HfTaC2 (P4/mmm) by r2SCAN meta-GGA => average volume per atom 11.7 Å3/atom
MgVP2O7 (C2) by r2SCAN+U => average vanadium spin moment with its induced spin polarisation included 3 μB
rutile TaO2 (P42/mnm) by r2SCAN meta-GGA => density ρ 10.06 g/cc, cohesive energy (E_coh) 7.35 eV atom⁻¹, Fermi-level density of states 0.369 per eV per atom; vs lab value: density 10 g/cm³ (tetragonal, 298 K)
LaYCu2Ge2 (P-3m1) by r2SCAN meta-GGA => ρλ product along the least favorable axis 65.0 ×10⁻¹⁶ Ω m²
RbTiP2O7 (P21/c) by r2SCAN+U => electron effective mass m* 8.70 m_0
Ga₂SSe₂ (Imm2) by HLE17 => orientationally averaged effective hole mass (harmonic average) 1.446 m_0
C₁₆H₁₆N₆ (P2₁/c) by r2SCAN+rVV10 shifted to the HSE06 gap => calculated absorption onset energy minus bandgap 0.48 eV, direct absorption edge (α = 10 μm⁻¹) 2.50 eV, direct-transition absorption coefficient α(589 nm) 5.2 per μm, ideal PCE at 0.5 μm absorber thickness (direct transitions only) 14.9 %
C₂H₆N₁₀ (P1̄) by r2SCAN+rVV10 => electron m* at 6° relative to the c axis 5.2 m_0, electron m* at 25° relative to [110] 9.5 m_0, electron m* at 16° relative to [11̄0] 19 m_0
Ni₂RuIrAl₄ (R3̄m) by r2SCAN meta-GGA => μ_Ni 0.26 μB, μ_Ru 0.15 μB, μ_Ir 0.11 μB
Mg₈IrAg₂ (Immm) by r2SCAN meta-GGA => ε′(633 nm) -5.9, absorptive part ε_2 of the complex permittivity for 633 nm light 14
Rb₂SeO₃ (P321) by r2SCAN meta-GGA => Se–O nearest-neighbor distance 1.69 Å, Rb–O nearest-neighbor distance 2.76 Å
Cd₃ZnSe₃Te (Cm), +0.75% strain applied along the [100] axis by r2SCAN meta-GGA => calculated smallest direct gap 0.888 eV
LaY(BO₃)₂ (P2₁/c), temperature: 300 by r2SCAN meta-GGA => phonon thermal conductivity along the c axis at 300 K from r2SCAN Boltzmann transport calculations 1.58 W/(m K)
amorphous Sn34Ga33Zn33 oxide by r2SCAN+rVV10 (remark: a learned potential made the glass; this method failed its lab check; its conductivities tend to be low) => vibrational thermal conductivity at 100 K in the Allen–Feldman model 0.453 W/(m K), vibrational thermal conductivity at 150 K in the Allen–Feldman model 0.600 W/(m K), vibrational thermal conductivity at 200 K in the Allen–Feldman model 0.701 W/(m K), vibrational thermal conductivity at 250 K in the Allen–Feldman model 0.771 W/(m K), vibrational thermal conductivity at 400 K in the Allen–Feldman model 0.879 W/(m K), vibrational thermal conductivity at 500 K in the Allen–Feldman model 0.912 W/(m K)
(010) Nb₄B₃C₂ surface (Cmcm), outermost layer NbC, subsurface NbC and Nb by r2SCAN meta-GGA => surface energy 1.57 J m⁻²
cubic HfO₂(111)/hexagonal CuI(101̄0) interface by r2SCAN+rVV10 => work of separation per unit area 0.307 J m⁻², shortest film–substrate distance 1.96 Å, dipole potential step across the interface -0.609 eV
Sc₃TlB (Pm3̄m) by r2SCAN meta-GGA => R at λ = 450 nm 38 %, R at λ = 550 nm 47 %, R at λ = 633 nm 39 %, R at λ = 650 nm 41 %
La3Cu6Ga5 (Immm) by r2SCAN meta-GGA => Cu–Ga nearest-neighbor distance 2.52 Å, La–Cu nearest-neighbor distance 2.99 Å
Nb₃Sn(110)/AlN(112̄0) interface by r2SCAN+rVV10 => shortest film–substrate distance 2.00 Å, dipole potential step across the interface -0.08 eV
HfSiS (P4/nmm) by r2SCAN meta-GGA => Hf RMS displacement per axis at 298 K 0.056 Å, Si RMS displacement per axis at 298 K 0.064 Å, S RMS displacement per axis at 298 K 0.065 Å
CsBiSeS (R3m) by r2SCAN+rVV10 => heat of formation -0.93 eV atom⁻¹
Ba₂ZnTeO₆ (Fm3̄m), CB electrons by HSE06+SOC => peak τ-scaled power factor σS²/τ at 300 K 2.1 ×10¹⁰ W/(m K² s), peak τ-scaled power factor σS²/τ at 600 K 5.8 ×10¹⁰ W/(m K² s), peak τ-scaled power factor σS²/τ at 900 K 10 ×10¹⁰ W/(m K² s)
V₂TiMoS₈ (Pmm2) by LAK (remark: doubtful: it includes the strain energy of another functional's geometry) => heat of formation -1.03 eV atom⁻¹
Mg2NiCu5 (P4/mmm) by r2SCAN meta-GGA => Mg–Cu nearest-neighbor distance 2.60 Å, Ni–Cu nearest-neighbor distance 2.60 Å